Computed values

orthorhombic CdAsP (I2_12_12_1, orthorhombic) by r2SCAN meta-GGA -> heat capacity at constant volume (50 K) 25.2 J/(mol K), heat capacity at constant volume (100 K) 45.0 J/(mol K), heat capacity at constant volume (200 K) 62.7 J/(mol K), heat capacity at constant volume (298 K) 68.7 J/(mol K), heat capacity at constant volume (600 K) 73.2 J/(mol K), heat capacity at constant volume (1000 K) 74.1 J/(mol K)
monoclinic Ag2MnS3 (Cc, monoclinic) by r2SCAN meta-GGA -> heat capacity at constant volume (50 K) 57.0 J/(mol K), heat capacity at constant volume (100 K) 95.4 J/(mol K), heat capacity at constant volume (200 K) 129.0 J/(mol K), heat capacity at constant volume (298 K) 139.2 J/(mol K), heat capacity at constant volume (600 K) 147.0 J/(mol K), heat capacity at constant volume (1000 K) 148.8 J/(mol K)
tetragonal Mg30NiFeO32 (P4/mmm, tetragonal) by r2SCAN+U -> heat capacity at constant volume (50 K) 32 J/(mol K), heat capacity at constant volume (100 K) 269 J/(mol K), heat capacity at constant volume (200 K) 864 J/(mol K), heat capacity at constant volume (298 K) 1178 J/(mol K), heat capacity at constant volume (600 K) 1472 J/(mol K), heat capacity at constant volume (1000 K) 1549 J/(mol K)
rhombohedral MnPt3O8 (R-3m, rhombohedral) by r2SCAN+rVV10 -> heat capacity at constant volume (50 K) 26 J/(mol K), heat capacity at constant volume (100 K) 65 J/(mol K), heat capacity at constant volume (200 K) 150 J/(mol K), heat capacity at constant volume (298 K) 209 J/(mol K), heat capacity at constant volume (600 K) 271 J/(mol K), heat capacity at constant volume (1000 K) 289 J/(mol K)
ErRhSi (Pnma) by r2SCAN meta-GGA -> heat capacity at constant volume (50 K) 21.9 J/(mol K), heat capacity at constant volume (100 K) 45.3 J/(mol K), heat capacity at constant volume (200 K) 63.6 J/(mol K), heat capacity at constant volume (298 K) 69.3 J/(mol K), heat capacity at constant volume (600 K) 73.5 J/(mol K), heat capacity at constant volume (1000 K) 74.4 J/(mol K)
trigonal BiAlTeO6 (P312, trigonal) by r2SCAN meta-GGA -> heat capacity at constant volume (50 K) 27.0 J/(mol K), heat capacity at constant volume (100 K) 62.1 J/(mol K), heat capacity at constant volume (200 K) 124.2 J/(mol K), heat capacity at constant volume (298 K) 162.9 J/(mol K), heat capacity at constant volume (600 K) 205.2 J/(mol K), heat capacity at constant volume (1000 K) 216.9 J/(mol K)
Mg3(BO3)(OH)3 (P63/m) by r2SCAN meta-GGA -> heat capacity at constant volume (50 K) 9 J/(mol K), heat capacity at constant volume (100 K) 55 J/(mol K), heat capacity at constant volume (200 K) 144 J/(mol K), heat capacity at constant volume (298 K) 198 J/(mol K), heat capacity at constant volume (600 K) 263 J/(mol K), heat capacity at constant volume (1000 K) 287 J/(mol K)
RbTlSiS3 (C2/m) by r2SCAN+rVV10 -> heat capacity at constant volume (50 K) 61.8 J/(mol K), heat capacity at constant volume (100 K) 93.0 J/(mol K), heat capacity at constant volume (200 K) 121.8 J/(mol K), heat capacity at constant volume (298 K) 133.8 J/(mol K), heat capacity at constant volume (600 K) 145.2 J/(mol K), heat capacity at constant volume (1000 K) 148.2 J/(mol K)
TaCl4 (C2/m) by r2SCAN+rVV10 -> heat capacity at constant volume (50 K) 35.0 J/(mol K), heat capacity at constant volume (100 K) 70.5 J/(mol K), heat capacity at constant volume (200 K) 103.5 J/(mol K), heat capacity at constant volume (298 K) 114.0 J/(mol K), heat capacity at constant volume (600 K) 122.0 J/(mol K), heat capacity at constant volume (1000 K) 123.5 J/(mol K); vs lab value: TaCl4 (phase not stated): heat capacity 28.64 cal/(mol K)
orthorhombic PtP2O6 (Pmna, orthorhombic) by r2SCAN meta-GGA -> heat capacity at constant volume (50 K) 24.3 J/(mol K), heat capacity at constant volume (100 K) 54.0 J/(mol K), heat capacity at constant volume (200 K) 104.4 J/(mol K), heat capacity at constant volume (298 K) 138.6 J/(mol K), heat capacity at constant volume (600 K) 189.9 J/(mol K), heat capacity at constant volume (1000 K) 209.7 J/(mol K)
orthorhombic Ca3TaN3 (Cmcm, orthorhombic) by r2SCAN meta-GGA -> heat capacity at constant volume (50 K) 24.5 J/(mol K), heat capacity at constant volume (100 K) 72.1 J/(mol K), heat capacity at constant volume (200 K) 122.5 J/(mol K), heat capacity at constant volume (298 K) 144.2 J/(mol K), heat capacity at constant volume (600 K) 165.2 J/(mol K), heat capacity at constant volume (1000 K) 170.8 J/(mol K)
monoclinic Ba3Se2S (C2/c, monoclinic) by r2SCAN+rVV10 -> heat capacity at constant volume (50 K) 73.8 J/(mol K), heat capacity at constant volume (100 K) 120.6 J/(mol K), heat capacity at constant volume (200 K) 141.6 J/(mol K), heat capacity at constant volume (298 K) 145.8 J/(mol K), heat capacity at constant volume (600 K) 148.8 J/(mol K), heat capacity at constant volume (1000 K) 149.4 J/(mol K)
podlesnoite (BaCa2(CO3)2F2) by r2SCAN meta-GGA -> heat capacity at constant volume (50 K) 43 J/(mol K), heat capacity at constant volume (100 K) 117 J/(mol K), heat capacity at constant volume (200 K) 192 J/(mol K), heat capacity at constant volume (298 K) 228 J/(mol K), heat capacity at constant volume (600 K) 280 J/(mol K), heat capacity at constant volume (1000 K) 304 J/(mol K)
rock-salt titanium nitride (TiN) by r2SCAN meta-GGA -> heat capacity at constant volume (50 K) 1.8 J/(mol K), heat capacity at constant volume (100 K) 11.0 J/(mol K), heat capacity at constant volume (200 K) 27.4 J/(mol K), heat capacity at constant volume (298 K) 36.6 J/(mol K), heat capacity at constant volume (600 K) 45.8 J/(mol K), heat capacity at constant volume (1000 K) 48.4 J/(mol K); vs lab value: heat capacity 8.86 cal/(mol K) (298.15 K, low-temperature calorimetry)
tetragonal Nd2AlO3N (I4mm, tetragonal) by r2SCAN meta-GGA -> heat capacity at constant volume (50 K) 21.0 J/(mol K), heat capacity at constant volume (100 K) 56.7 J/(mol K), heat capacity at constant volume (200 K) 107.8 J/(mol K), heat capacity at constant volume (298 K) 135.1 J/(mol K), heat capacity at constant volume (600 K) 162.4 J/(mol K), heat capacity at constant volume (1000 K) 170.1 J/(mol K)
hexagonal SrIn2P2 (P6_3/mmc, hexagonal) by r2SCAN+rVV10 -> heat capacity at constant volume (50 K) 40.5 J/(mol K), heat capacity at constant volume (100 K) 77.5 J/(mol K), heat capacity at constant volume (200 K) 107.5 J/(mol K), heat capacity at constant volume (298 K) 116.0 J/(mol K), heat capacity at constant volume (600 K) 122.5 J/(mol K), heat capacity at constant volume (1000 K) 124.0 J/(mol K)
monoclinic copper germanate (CuGeO3) (P2_1/c, monoclinic) by r2SCAN meta-GGA -> heat capacity at constant volume (50 K) 11.0 J/(mol K), heat capacity at constant volume (100 K) 34.5 J/(mol K), heat capacity at constant volume (200 K) 70.5 J/(mol K), heat capacity at constant volume (298 K) 91.5 J/(mol K), heat capacity at constant volume (600 K) 114.0 J/(mol K), heat capacity at constant volume (1000 K) 120.5 J/(mol K)
La3AgSnS7 (P63) by r2SCAN meta-GGA -> heat capacity at constant volume (50 K) 90 J/(mol K), heat capacity at constant volume (100 K) 182 J/(mol K), heat capacity at constant volume (200 K) 256 J/(mol K), heat capacity at constant volume (298 K) 278 J/(mol K), heat capacity at constant volume (600 K) 294 J/(mol K), heat capacity at constant volume (1000 K) 298 J/(mol K)
Cs2Al2O(AsO4)2 (P-1) by r2SCAN meta-GGA -> heat capacity at constant volume (50 K) 82 J/(mol K), heat capacity at constant volume (100 K) 142 J/(mol K), heat capacity at constant volume (200 K) 222 J/(mol K), heat capacity at constant volume (298 K) 270 J/(mol K), heat capacity at constant volume (600 K) 336 J/(mol K), heat capacity at constant volume (1000 K) 358 J/(mol K)
Pb2NdAl3O8 (Pn-3m) by r2SCAN meta-GGA -> heat capacity at constant volume (50 K) 64 J/(mol K), heat capacity at constant volume (100 K) 127 J/(mol K), heat capacity at constant volume (200 K) 214 J/(mol K), heat capacity at constant volume (298 K) 262 J/(mol K), heat capacity at constant volume (600 K) 318 J/(mol K), heat capacity at constant volume (1000 K) 337 J/(mol K)
orthorhombic Ba5P9 (Fdd2, orthorhombic) by r2SCAN+rVV10 -> heat capacity at constant volume (50 K) 127 J/(mol K), heat capacity at constant volume (100 K) 220 J/(mol K), heat capacity at constant volume (200 K) 294 J/(mol K), heat capacity at constant volume (298 K) 321 J/(mol K), heat capacity at constant volume (600 K) 342 J/(mol K), heat capacity at constant volume (1000 K) 346 J/(mol K)
cubic NaCaIrH6 (F-43m, cubic) by r2SCAN meta-GGA -> heat capacity at constant volume (50 K) 23.4 J/(mol K), heat capacity at constant volume (100 K) 53.1 J/(mol K), heat capacity at constant volume (200 K) 83.7 J/(mol K), heat capacity at constant volume (298 K) 108.9 J/(mol K), heat capacity at constant volume (600 K) 160.2 J/(mol K), heat capacity at constant volume (1000 K) 191.7 J/(mol K)
SrNiO3 (Pm-3m) by r2SCAN+U -> heat capacity at constant volume (50 K) 21.5 J/(mol K), heat capacity at constant volume (100 K) 58.0 J/(mol K), heat capacity at constant volume (200 K) 94.5 J/(mol K), heat capacity at constant volume (298 K) 108.5 J/(mol K), heat capacity at constant volume (600 K) 120.5 J/(mol K), heat capacity at constant volume (1000 K) 123.0 J/(mol K)
monoclinic Pr3Si2S8I (C2/c, monoclinic) by r2SCAN meta-GGA -> heat capacity at constant volume (50 K) 92 J/(mol K), heat capacity at constant volume (100 K) 188 J/(mol K), heat capacity at constant volume (200 K) 273 J/(mol K), heat capacity at constant volume (298 K) 308 J/(mol K), heat capacity at constant volume (600 K) 337 J/(mol K), heat capacity at constant volume (1000 K) 344 J/(mol K)